Calculated properties

r2SCAN meta-GGA run on Ti6Ga2O [Fm-3m] finished: lowest ω_opt(Γ) (< 0 if imaginary) = 159.4 cm-1, mean coefficient of linear thermal expansion at T = 300 K = 7.934 ppm/K, mode-averaged Grüneisen parameter at T = 300 K = 1.404, heat capacity at 300 K under constant pressure = 200.34 J/(mol K), entropy S at T = 298.15 K = 226.53 J/(mol K)
r2SCAN meta-GGA run on Li4MgRh3O8 [R-3m, No. 166] finished: energy above the hull (EAH) = 0.0 meV per atom, cohesive energy = 4.63 eV/atom, N(EF) = 0.07 per eV per atom, bare Sommerfeld coefficient = 2.7 mJ/(mol K²), volumetric mass density = 5.49 g cm⁻³
r²SCAN+rVV10, quasi-harmonic to first order, at constant pressure, with the electrons' part, if any run on BaRh2Sb2 [C2/c, No. 15] finished: r2SCAN isobaric heat capacity at 300 K = 122.5 J/(mol K)
r2SCAN meta-GGA run on InGa3P2Sb2 [P-4m2, No. 115] finished: lowest ω_opt(Γ) (< 0 if imaginary) = 42.40 cm-1, mean coefficient of linear thermal expansion at T = 300 K = 6.114 ppm/K, mode-averaged Grüneisen parameter at T = 300 K = 0.775, heat capacity at 300 K under constant pressure = 185.68 J/(mol K), entropy S at T = 298.15 K = 269.36 J/(mol K)